Simulation summary

compound	symmetry	system	theory	remark	result
RbAuBr4	P21/c, no. 14	-	r2SCAN+rVV10	-	vibrational free energy (50 K) 17 meV/atom; vibrational free energy (100 K) 7 meV/atom; vibrational free energy (200 K) -26 meV/atom; vibrational free energy (298 K) -72 meV/atom; vibrational free energy (600 K) -254 meV/atom; vibrational free energy (1000 K) -556 meV/atom
ZrHg3	Pm-3m, no. 221	-	PBEsol+SOC	-	resistivity rise at 300 K 0.34 % per K; resistivity at 77 K 10 μΩ cm; resistivity of 8nm wire along best of three axes at 300 K 62 μΩ cm; current weighted mean free path at 300 K 3.3 nm; Drude lifetime at 300 K 6.2 fs; electronic thermal conductivity by Wiedemann Franz at 300 K 16 W/(m K)
Cd2GeSiP4	I-4, no. 82	Ge_Cd, Wyckoff site 2a, x = 0, y = 0, z = 0	r2SCAN with HSE06 band edges	-	unpaired electrons (charge +2) 0.00; unpaired electrons (charge +1) 1; unpaired electrons (charge 0) 0.00
La2NiPtPd4B	I4mm, no. 107	-	MACE-MPA-0 (machine-learned potential)	-	energy of formation -0.71 eV per atom
Mn2O3F	C2, no. 5	-	r2SCAN+U	-	resistivity times mean free path along worst axis 124 ×10⁻¹⁶ Ω m²; spin polarisation of current 100 %
Rb2AuBi	Cmcm, no. 63	-	HSE	-	theoretical least direct gap 1.49 eV; theoretical band gap with spin-orbit coupling 1.41 eV
CrAu5	C2/m, no. 12	uniaxially strained by -1% along [001]	r²SCAN	-	net moment 0.00 μB per atom
Rb2NaMnF6	I4/mmm, no. 139	-	r2SCAN+U	-	gap slope with pressure -11.9 meV/GPa; theoretical gap slope with log volume 0.55 eV; theoretical least direct gap slope with log volume 0.57 eV; log moment slope with log volume 0.04; hydrostatic bulk modulus 46.6 GPa
AlSbTeS2	Cmc21, no. 36	-	r2SCAN, static, by perturbation theory	-	powder's static d 13.37 pm/V; largest static d for like polarisations 19.93 pm/V
Bi3Se2S2	C2/m, no. 12	-	G₀W₀@r2SCAN	-	lifetime of electrons at 2 eV by G0W0 4.6 fs; inelastic mean free path of electrons at 2 eV by G0W0 1.7 nm; inelastic mean free path of electrons at 5 eV by G0W0 1.4 nm; lifetime of holes at 2 eV by G0W0 17.8 fs; inelastic mean free path of holes at 2 eV by G0W0 4.4 nm
BaZr(BO3)2	R-3, no. 148	V_O	DD-RSH-CAM	further charges may be stable	transition level above valence band (+2/0) 4.77 eV; transition level below conduction band (+2/0) 3.40 eV; transition level above valence band (0/-1) 6.72 eV; transition level below conduction band (0/-1) 1.45 eV; transition level above valence band (-1/-2) 7.32 eV; transition level below conduction band (-1/-2) 0.85 eV
CaRhIrAl2	P4/nmm, no. 129	-	r²SCAN	-	electrons per atom (filled shells, Rh 4d) 8.6; band centre from the Fermi level (filled shells, Rh 4d) -2.38 eV; electrons per atom (filled shells, Ir 5d) 8.4; band centre from the Fermi level (filled shells, Ir 5d) -2.64 eV; electrons per atom (filled shells, Al 3p) 2.1; band centre from the Fermi level (filled shells, Al 3p) -3.26 eV